Computed values

With r2SCAN, with independent particles, we obtain for PrAlGe in I41md a film extinction coefficient at 193 nm of 2.34, a film refractive index at 193 nm of 1.15 and a layer thickness d (OD = 3, λ = 193 nm) of 47 nm. Calculations on AgNa₂PS₄ in I4̄2m, no. 121 with r2SCAN with the gap of HSE06, with independent particles yield a film extinction coefficient at 193 nm of 1.45 and a film refractive index at 193 nm of 2.69. Calculations on CaNi(CO3)2 in R-3 with r2SCAN+U with the gap of HSE06, with independent particles yield a film extinction coefficient at 193 nm of 0.17 and a film refractive index at 193 nm of 1.91. With r2SCAN, with independent particles, we obtain for Ni₂P₂Sr in Immm, no. 71 a film extinction coefficient at 193 nm of 1.44 and a film refractive index at 193 nm of 1.67.